Calculated properties

Compound; Symmetry; Functional; Remark; Result
TcO(SO4)·H2O; P-1; DFT-r2SCAN; -; total spin moment 0.00 μB/formula unit
In2AlP3; Cc; DFT-r2SCAN; -; total magnetic moment 0.00 μB per formula unit
Cd4Se3S; Pmn21; HSEsol; -; magnetic moment per formula unit 0.00 μB
K2H4CoTe2O10; P-1; LDA+U; another spin order may be lower; net magnetisation per formula unit 3.00 Bohr magnetons
CsThIr3Si3; P4/nmm; r²SCAN+rVV10; -; total spin moment per formula unit 0.00 μB
1T-niobium(IV) telluride; -; vdW-DF3-opt2; -; net magnetic moment 0.00 μB/formula unit
Ag3RuCl6; C2/m; r²SCAN+rVV10; -; magnetic moment per formula unit 0.00 μB
NiCO3; R-3c; r²SCAN0; in its own antiferromagnetic order; total spin moment per formula unit 0.00 μB
XA-type Fe2CoSi; -; PBEsol+SOC; -; net magnetic moment 4.89 μB per formula unit
Sc3Ti4N7; R3; DFT-r2SCAN; -; total spin moment 0.00 μB per formula unit
BaFe2P2O8; P-1; DFT-PBE; other calculations of this phase find no net moment; total spin moment 8.00 μB per formula unit
CaGa2Si2As2; R-3m; r²SCAN+rVV10; -; magnetic moment 0.00 μB/formula unit
MgZrN2; I41/amd; DFT-r2SCAN; -; magnetic moment per formula unit 0.00 μB
BeGeAsP; Cc; DFT-r2SCAN; -; net moment 0.00 μB/formula unit
KCaP; F-43m; r²SCAN+rVV10; -; total spin moment 0.00 μB/formula unit
trimagnesium diantimonide; P42/nmc; r²SCANh; -; magnetic moment 0.00 μB per formula unit
wurtsalt ZnZrN2; P3m1; DFT-r2SCAN; -; total magnetic moment per formula unit 0.00 μB
LiNiF4; C2/m; r²SCAN+U; -; total magnetic moment 0.00 μB/formula unit
Ni2Pd5Zn; I4/mmm; DFT-r2SCAN; -; magnetic moment per formula unit 3.10 μB
MnTcBr6; P312; r²SCAN+U; -; total spin moment per formula unit 2.0 μB
Sc2Pt3Si2; Pbam; DFT-r2SCAN; -; total magnetic moment 0.00 μB per formula unit
tripotassium orthovanadate; Cmc21; DFT-r2SCAN; -; magnetic moment 0.00 μB/formula unit
Lu2MnHf2N5; C2/m; DFT-r2SCAN; -; magnetic moment 0.00 μB per formula unit
Li2PrSb2; P-3m1; r²SCAN+rVV10; 4f moments left out; net magnetic moment 0.00 μB per formula unit